DFT results

Within r2SCAN meta-GGA, copper chromium diselenide (CuCrSe2) in R3m is found to have a CV at 50 K of 30.4 J/(mol K), a CV at 100 K of 64.4 J/(mol K), a CV at 200 K of 88.0 J/(mol K), a CV at 298 K of 94.0 J/(mol K), a CV at 600 K of 98.4 J/(mol K) and a CV at 1000 K of 99.2 J/(mol K).

NbCoMo4 in Cmmm (in the NbWMo4 lattice) was studied in PBEsol+DMFT, where its Sommerfeld constant equals 39.594 mJ/(mol K²).

Within r2SCAN meta-GGA, cesium heptafluorotungstate(VI) (CsWF7) in Pa-3 is found to have a CV at 50 K of 70.2 J/(mol K), a CV at 100 K of 100.8 J/(mol K), a CV at 200 K of 152.1 J/(mol K), a CV at 298 K of 180.9 J/(mol K), a CV at 600 K of 211.5 J/(mol K) and a CV at 1000 K of 219.6 J/(mol K).

Li2SrB14 in P4/mbm was studied in r²SCAN, harmonic, at constant volume, where its harmonic heat capacity CV at 298 K (r2SCAN) equals 231 J/(mol K).

Within r2SCAN meta-GGA, Mg2AgZn in Pmmm is found to have a formation energy relative to the convex hull of 31 meV per atom, a cohesive energy (E_coh) of 2.08 eV/atom, a DOS at EF of 0.27 per eV per atom, an unrenormalised electronic heat capacity coefficient of 2.60 mJ/(mol K²) and a D_calc of 5.21 g cm⁻³.

Within r²SCAN+rVV10, amorphous As39Ge26S35 (remark: a learned potential made the glass) is found to have a vibrational entropy at 300 K of 4.05 k_B per atom and a zero-point vibrational energy (ZPVE) of 35.4 meV per atom.

Within a learned potential, quasi-harmonic to first order, at constant pressure, without any electrons' part, on a structure that the potential relaxed and DFT didn't, NiZnP2 in P-3m1 is found to have a Cp at 300 K (MLIP) of 94.0 J/(mol K).

SrAl2Si2 in P-3m1 was studied in r2SCAN meta-GGA, where its 50 K vibrational entropy equals 9.0 J/(mol K), its 100 K vibrational entropy equals 35.5 J/(mol K), its 200 K vibrational entropy equals 90.0 J/(mol K), its 298 K vibrational entropy equals 132.0 J/(mol K), its 600 K vibrational entropy equals 213.5 J/(mol K) and its 1000 K vibrational entropy equals 276.0 J/(mol K).